amorphous Ge–Sb–Te (8 at.% Ge, 28 at.% Sb and 64 at.% Te) by r2SCAN with HSE06's shift (remark: a learned potential made the glass; this method failed a lab check: Tauc gap, between like materials) => calculated optical band gap (Tauc) 0.677 eV
ReNaCl$_{6}$ (space group C2/m, No. 12) by r2SCAN+rVV10 => m$_{e}$* 7.60 m₀
amorphous Ge–Sb–Se (11 at.% Ge, 12 at.% Sb and 77 at.% Se) by r2SCAN with HSE06's shift (remark: a learned potential made the glass; this method failed a lab check: Tauc gap, between like materials) => calculated optical band gap (Tauc) 1.492 eV
BaMgTe2O7 (space group Ama2), electrons by HSE06 with spin–orbit coupling => Seebeck coefficient S at T = 900 K and doping concentration 1e+18 cm⁻³ -668 μV K⁻¹, Seebeck coefficient S at T = 900 K and doping concentration 1e+19 cm⁻³ -470 μV K⁻¹, Seebeck coefficient S at T = 900 K and doping concentration 1e+20 cm⁻³ -272 μV K⁻¹, Seebeck coefficient S at T = 900 K and doping concentration 1e+21 cm⁻³ -81 μV K⁻¹
MoWS$_{3}$Se, 2D sheet, uniaxial strain of +1% in the sheet plane, transverse to the shortest primitive vector by r²SCAN => m$_{e}$* 0.38 m₀
AlSc$_{6}$Sb$_{2}$ (space group P$\bar{6}$2m, No. 189) by r²SCAN => L* value 71, CIELAB a* 6, color parameter b* 6, C* (CIELAB color) 9
CeCI (space group C2/m, No. 12) by r2SCAN+rVV10 => volume 27 Å^3/atom
ZnCdP$_{4}$ (space group C2, No. 5) by HSEsol => ΔE$_{f}$ -0.2 eV atom⁻¹
C$_{16}$H$_{18}$ (space group C2/c, No. 15) by HSE => calculated VBM–CBM gap 5.1 eV
Cr$_{2}$La$_{2}$Si$_{2}$N (space group C2/m, No. 12) by r²SCAN => EFG V$_{zz}$ (La) 5.53 ×10²¹ V/m², EFG asymmetry parameter η at the La site 0.71, absolute value of the nuclear quadrupole coupling constant of lanthanum 27.5 MHz, max. NQR freq. (La) 5.59 MHz, EFG V$_{zz}$ (Cr) -2.90 ×10²¹ V/m², EFG asymmetry parameter η at the Cr site 0.76
Sn$_{2}$Ru$_{3}$Sc (space group P$\bar{3}$m1, No. 164), neutral ruthenium vacancy defect (next to 6 Ru, 1 Sc and 7 Sn), 36 atoms per supercell, pure elements as reference by r²SCAN => defect formation enthalpy ΔH$_{f}$ 0.9 eV
MgGeAs$_{2}$ (space group I$\bar{4}$2d, No. 122) by Boltzmann equation in r2SCAN => off-diagonal share of the lattice thermal conductivity at room temperature from r2SCAN Boltzmann transport 0.97 %, lattice thermal conductivity anisotropy ratio κ$_{max}$/κ$_{min}$ at room temperature (BTE, r2SCAN) 1.12, minimum principal component of κ$_{ph}$(300 K) from the BTE at the r²SCAN level 15.28 W/m-K, mean relative phonon linewidth at room temperature (r2SCAN) 0.6 %, isotropic average of the lattice thermal conductivity tensor at room temperature (Boltzmann transport, r2SCAN meta-GGA) 15.91 W/m-K